Calculated properties

- RuPt2Li in P4/mmm, #123: LAK cell volume V 58.73 Å³, number of formula units Z 1
- FeB-type HfSi in Pnma: PET-OMat-S (machine-learned potential) unit cell volume 137.4 Å³, number of formula units Z 4
- BaGa in R-3m, #166: BEEF-vdW cell volume V (hexagonal axes, Z = 6) 482.2 Å³, volume per atom 40.19 Å³
- CaRu2GeAs in I4mm: r²SCAN cell volume V 179.8 Å³, number of formula units Z 2
- La3Au2 in I4/mmm: r²SCAN unit cell volume (Z = 2) 287.7 Å³, volume per atom 28.77 Å³
- MnFeNi6 in P4/mmm, #123: MEAM (force field) cell volume V (16 atoms) 180.2 Å³
- CdZnIn4Sn2As8 in C2, #5: rev-vdW-DF2 unit-cell volume (32 atoms) 898.9 Å³
- Be2SeS in I-42d, #122: r²SCAN cell volume (16 atoms) 252.2 Å³
- HfCrN in P4/nmm, #129: HISS cell volume V (Z = 2) 70.00 Å³
- Tc3Al3Ge2Si in C2, #5: r²SCAN conventional cell volume 249.3 Å³, number of formula units Z 2, volume per atom 13.85 Å³
- NbTi3Si4 in Pmmm, #47: PET-OMat-S (machine-learned potential) unit cell volume 120.5 Å³, number of atoms in the cell 8
- Ti2IrGa3 in P63/mmc, #194: r²SCAN cell volume (Z = 2) 185.4 Å³
- CuAgMnSbS4 in I-4: GGA-PBEsol volume of the conventional unit cell (16 atoms) 338.5 Å³
- SnSTe in P-6m2, #187: rVV10 volume of the conventional unit cell 165.8 Å³, number of atoms in the cell 6, volume per atom 27.64 Å³
- SnSeS in Pnma, #62: r²SCAN+rVV10 volume of the unit cell (12 atoms) 290.4 Å³
- FeB2 (iron diboride) in Pnma, #62: r²SCAN cell volume V (Z = 4) 84.96 Å³, volume per atom 7.080 Å³
- Y2RuIr in P4/mmm, #123: r²SCAN unit cell volume 78.76 Å³, number of atoms in the cell 4
- Zn3Cd2S2Te3 in Cm, #8: PBE0-1/3 conventional cell volume 542.3 Å³, number of formula units Z 2
- Zn3Al in Pm-3m, #221: HSE unit cell volume 62.70 Å³, number of formula units Z 1
- CuZn2F5 in Cmcm, #63: r²SCAN0 volume of the unit cell 385.9 Å³, number of atoms in the cell 32
- Fe2Ga2Te5 in R-3m: r²SCAN unit cell volume (hexagonal axes) 766.0 Å³, number of atoms in the cell 27, volume per atom 28.37 Å³
- ZrSnGe2 in Imma, #74: r²SCAN volume of the unit cell 3346 Å³, number of atoms in the cell 160
- CsAuF6 (cesium hexafluoroaurate) in R-3m, #166: r²SCAN conventional cell volume (hexagonal axes) 445.5 Å³, number of atoms in the cell 24
- WSeTe in Pm: rVV10 unit cell volume (6 atoms) 146.5 Å³
- W2Mo2S7Se in P3m1, #156: GFN1-xTB (tight binding) (remark: doubtful: it relaxed to a cell whose proportions differ from the given one's by over 8%) unit-cell volume 210.2 Å³, number of formula units Z 1
- α-quartz silica in P3121, #152: BKS (force field) unit cell volume (Z = 3) 114.3 Å³
- YSc2GaN4 in P1: PET-OMat-S (machine-learned potential) unit cell volume (16 atoms) 196.5 Å³
- Na2MgSnSe4 in I-4: r²SCAN unit cell volume (Z = 2) 471.0 Å³
- Hf2ZrN4 in Cmcm, #63: r²SCAN+rVV10 unit cell volume (Z = 4) 333.2 Å³
- SiTeS in P21/c: r²SCAN+rVV10 volume of the unit cell (Z = 4) 339.2 Å³, volume per atom 28.27 Å³
- Ca2Rh3Pt in R-3m, #166: r²SCAN unit cell volume (hexagonal axes) 320.6 Å³, number of formula units Z 3, volume per atom 17.81 Å³
- CdTe (cadmium telluride) in P6222, #180: PET-MAD-S 1.6+D3(BJ) (machine-learned potential) cell volume 184.3 Å³, number of formula units Z 3